Simulation summary

When Ir4MnNd2As3 in P-4m2 is calculated with HSE, the conventional cell volume (Z = 1) is 179.8 Å³. When Cd7Hg16Mg8SrS32 in I-42m is calculated with HSEsol, the cell volume V (Z = 2) is 3128 Å³ and the volume per atom is 24.44 Å³. When VTi2ZrGe4 in Pmmm is calculated with GGA-PBEsol, the unit cell volume (Z = 1) is 127.4 Å³. When Zn2PdRh in P4/mmm is calculated with r²SCAN, the unit cell volume (Z = 1) is 54.28 Å³ and the volume per atom is 13.57 Å³. We ran HSE06+D3 on AlRhBr6 in C2 and found that its cell volume (16 atoms) is 438.3 Å³ and its volume per atom is 27.40 Å³. When magnesium silicon nitride (MgSiN2) in R3m is calculated with PBE+D4, the unit cell volume (hexagonal axes, 12 atoms) is 131.4 Å³ and the volume per atom is 10.95 Å³. We ran HSE on NbTaAl2O8 in Immm and found that its unit-cell volume is 246.5 Å³, its number of atoms in the cell is 24 and its volume per atom is 10.27 Å³. We ran LDA on P-phase NaNbO3 in Pbcm and found that its cell volume V is 456.0 Å³, its number of atoms in the cell is 40 and its volume per atom is 11.40 Å³. We ran r²SCAN on RbWN2 in Fd-3m and found that its cell volume V is 654.4 Å³, its number of atoms in the cell is 32 and its volume per atom is 20.45 Å³. We ran GGA-PBE on barium cobalt arsenate (BaCo2(AsO4)2) in P-1 and found that its cell volume V is 176.9 Å³ and its number of formula units Z is 1. We ran GGA-PBEsol on WZrK2O6 in P4/mmm and found that its volume of the conventional unit cell (Z = 1) is 131.8 Å³. When TaIrCo2 in Amm2 is calculated with GGA-PBEsol, the unit cell volume (Z = 4) is 203.8 Å³. When ZnRh2Nb in I4/mmm is calculated with r²SCAN, the cell volume (Z = 2) is 116.7 Å³ and the volume per atom is 14.59 Å³. When MoNb2ZrB4 in C2/m is calculated with GGA-PBEsol, the conventional cell volume (16 atoms) is 194.6 Å³. When Mg2Co2Ga3 in C2/m is calculated with SevenNet-l3i5 (machine-learned potential), the unit cell volume (14 atoms) is 218.9 Å³. We ran r²SCAN on GaIrRuHf in F-43m and found that its unit cell volume is 244.1 Å³ and its number of formula units Z is 4. We ran r2SCAN+SOC on SnZnIrSr in R3m and found that its volume of the conventional unit cell (hexagonal axes, Z = 3) is 289.7 Å³. We ran PBE+D3(BJ) on ReMo2WS8 in Pmm2 and found that its cell volume (Z = 1) is 206.6 Å³. When AuCo7 in Fm-3m is calculated with r²SCAN, the unit cell volume (32 atoms) is 376.2 Å³. We ran PET-OMat-S (machine-learned potential) on Cr3Mo4 in I4/mmm and found that its unit cell volume (14 atoms) is 196.9 Å³ and its volume per atom is 14.06 Å³. When zinc-blende beryllium polonide in F-43m is calculated with HSE, the volume of the unit cell is 199.6 Å³ and the number of formula units Z is 4. When Cr3MoSi4 in R3 is calculated with MACE-MPA-0 (machine-learned potential), the unit cell volume (hexagonal axes, 24 atoms) is 317.2 Å³. When AlBP2 in R3m is calculated with GGA-PBEsol, the unit cell volume (hexagonal axes) is 189.7 Å³ and the number of atoms in the cell is 12. We ran GGA-PBE on naquite (iron monosilicide) and found that its unit cell volume (Z = 4) is 87.99 Å³.